{"compound": "C2 Ge2 Ta1 Ti3", "space_group": "P3m1", "method": "DFT-r2SCAN", "magnetic moment [μB/formula unit]": 0.00}
{"compound": "Co2 Ge1", "space_group": "P-62m", "method": "DFT-r2SCAN", "remark": "another spin order may be lower", "net magnetic moment [μB per formula unit]": 2.44}